First-principles data

Calculations on Ta3Pd2 in I4/mmm with r²SCAN yield an energy above the ground-state hull of 2 meV atom⁻¹, an E_coh per atom of 6.72 eV/atom, a D(E_F) of 0.66 per eV per atom, a bare electronic specific heat coefficient γ of 7.80 mJ/(mol K²), a mass per unit volume of 15.03 g/cm3 and a formation energy with SOC of -0.309 eV/atom.

Calculations on ScYN2 in Pmmm with r²SCAN yield a wavenumber of the lowest-lying optical phonon at the Brillouin zone centre (negative if imaginary) of 120.8 cm⁻¹, a mean linear thermal expansivity at 300 K of 9.067 ppm/K, an overall Grueneisen parameter (T = 300 K) of 2.008, a heat capacity at 300 K under constant pressure of 81.28 J/(mol K) and a S_298.15 of 76.28 J/(mol K).

With PET-MAD corrected by r2SCAN, by thermodynamic integration, we obtain for δ-NbN a heat of fusion by a potential corrected by DFT of 81.6 kJ/mol, a ΔV_fus/V (interatomic potential with DFT correction) of 19.0 % and a temperature of fusion (T_fus) of 3008 K. Experiment gives it a melting point of 2300 °C (cubic (A1)).

Calculations on Sc8Ge3PSe4 in R-3m with r²SCAN yield an energy above the ground-state hull of 0.0 meV atom⁻¹, an E_coh per atom of 5.12 eV/atom, a D(E_F) of 0.19 per eV per atom, a bare electronic specific heat coefficient γ of 7.0 mJ/(mol K²) and a mass per unit volume of 4.67 g/cm3.

Calculations on Ga9As8N in P31m with r²SCAN yield an energy above the ground-state hull of 87 meV atom⁻¹, an E_coh per atom of 3.35 eV/atom, a D(E_F) of 0.002 per eV per atom, a bare electronic specific heat coefficient γ of 0.11 mJ/(mol K²) and a mass per unit volume of 5.40 g/cm3.

With r2SCAN, quasi-harmonic to first order, at constant pressure, with the electrons' part, if any, we obtain for CaZrNi2As2 in P-3m1 a r2SCAN-calculated heat capacity Cp at 300 K of 144.6 J/(mol K).

Calculations on Y2V4Ga3C3 in C2/c with r²SCAN yield an energy above the ground-state hull of 53 meV atom⁻¹, an E_coh per atom of 5.50 eV/atom, a D(E_F) of 0.59 per eV per atom, a bare electronic specific heat coefficient γ of 16.6 mJ/(mol K²) and a mass per unit volume of 6.23 g/cm3.

With r²SCAN, we obtain for Ag2ZnSiO4 in I-4 a S_vib at 50 K of 37.6 J/(mol K), a S_vib at 100 K of 84.8 J/(mol K), a S_vib at 200 K of 159.2 J/(mol K), a S_vib at 298 K of 215.2 J/(mol K), a S_vib at 600 K of 334.4 J/(mol K) and a S_vib at 1000 K of 430.4 J/(mol K).

With r²SCAN, we obtain for BaCa2Mg in P4mm an energy above the ground-state hull of 31 meV atom⁻¹, an E_coh per atom of 2.00 eV/atom, a D(E_F) of 0.92 per eV per atom, a bare electronic specific heat coefficient γ of 8.68 mJ/(mol K²) and a mass per unit volume of 2.36 g/cm3.

Calculations on FeSn2(s) with r²SCAN yield a volumetric change from elements to compound of -13.20 %, an energy of formation ΔE_f of 17.88 kJ/mol, a decomposition energy (compound minus competing phases) of 17.88 kJ/mol, an elastic modulus of 125.000 GPa, a B_0 of 75.5 GPa and a rigidity modulus of 51.1 GPa.

With r²SCAN, we obtain for ordered Rb0.5Na0.5Tl2 in P6/mmm an energy above the ground-state hull of 9 meV atom⁻¹, an E_coh per atom of 1.83 eV/atom, a D(E_F) of 0.47 per eV per atom, a bare electronic specific heat coefficient γ of 3.33 mJ/(mol K²), a mass per unit volume of 7.45 g/cm3 and a formation energy with SOC of -0.185 eV/atom.

Calculations on CaMo3P in P-3m1 with PET-MAD, harmonic, on a structure that the potential relaxed and DFT didn't yield an upper-to-lower edge frequency ratio of the lowest phonon band gap (machine-learning potential, 1 if no gap) of 1.09, a zero-point energy from a machine-learned potential of 33.3 meV atom⁻¹ and a MLIP vibrational entropy S_vib at 298 K of 154.5 J/(mol K).